Computed values

1. N2H8MoF6 (space group P-3m1): r²SCAN+U+rVV10 conduction-band density-of-states effective mass 5.6 m_e, conduction band effective density of states N_c at 300 K 3.3e+20 per cm³, E(next same-spin CB) − E(lowest CB) 3.19 eV, separation between the spin-up and spin-down conduction band minima 1.06 eV, hole effective mass 13 m_e, density-of-states mass m_d* for holes 10 m_e
2. Ag2AsPSe4 (1-10) surface (space group P1), outermost layer Se, subsurface P, Se and Ag, from the bulk band edges: DFT-HSE06 valence band maximum below the vacuum level 6.74 eV
3. BiRuSc2 (space group P4/mmm): DFT-r2SCAN electric field gradient V_zz at Sc 0.75 ×10²¹ V/m², asymmetry parameter of the electric field gradient at Sc 0.00, unsigned quadrupole coupling constant (QCC) of Sc 3.99 MHz, Sc NQR frequency ν_NQR (highest line) 0.854 MHz, electric field gradient V_zz at Ru 8.47 ×10²¹ V/m², asymmetry parameter of the electric field gradient at Ru 0.00
4. Ba3As2O8 (space group R-3m): DFT-r2SCAN lowest optical phonon frequency at Γ (imaginary shown as negative) 49.69 cm⁻¹, mean high-frequency relative permittivity 3.288, directionally averaged long-wavelength refractive index 1.813, extraordinary minus ordinary refractive index 0.017
5. AuAgSr2O4 (space group C2/m): DFT-r2SCAN energy separation between the two highest valence bands 0.24 eV
6. IrYbBa2O6 (space group Fm-3m), evaluated at temperature T = 300 K: DFT-r2SCAN 50% thermal conductivity accumulation frequency 84 cm⁻¹, 90% thermal conductivity accumulation frequency 169 cm⁻¹
7. AlBaF5 (space group P212121): DFT-r2SCAN (remark: signs depend on the cell's orientation) electronic EO coefficient r52^el 0.11 pm/V, electronic EO coefficient r41^el 0.11 pm/V, electronic EO coefficient r63^el 0.11 pm/V
8. AlSn5Co6 (space group Cmmm): PBEsol+DMFT largest long-lived d-shell local moment in the paramagnetic state 0.385 μ_B, max. d-shell μ_inst 1.362 μ_B, m*/m_band 1.694
9. Au4PdSr (space group P-6m2): DFT-r2SCAN elastic stiffness constant C11 151 GPa, elastic stiffness constant C12 80.0 GPa, elastic stiffness constant C13 84.0 GPa, elastic stiffness constant C33 202 GPa, elastic stiffness constant C44 33.9 GPa
10. In5Ga3 (space group Cmmm): DFT-r2SCAN Ga 4p orbital occupancy per atom 1.8, band center ε_4p − E_F of occupied Ga states -4.15 eV
11. BiZnP (space group P3m1): DFT-HSE06 calculated band gap 0.00 eV
12. CuCa2O3 (space group Immm): DFT-r2SCAN compression modulus 125 GPa
13. chalcopyrite CdGeAs2, As 3d core level, reference: arsenic, in space group 166: DFT-r2SCAN binding energy relative to the valence band maximum 40.59 eV, core-electron binding energy shift (ΔCEBE) -1.11 eV, ΔBE (initial-state contribution) -1.25 eV, final-state contribution to the CLS 0.15 eV
14. CaCl2 (010) (Pnnm) on Zn2SnO4 (001) (Imma) [spinel (100)], fit 3: r²SCAN+rVV10 minimum interfacial distance 2.43 Å
15. Ga12Co6Sr (space group R-3m): DFT-r2SCAN D(E_F) 0.49 per eV per atom
16. ZnMg3S2Te2 (space group R3m): PET-OMat-S (machine-learned potential) lowest optical phonon frequency at Γ (imaginary shown as negative) 27.44 cm⁻¹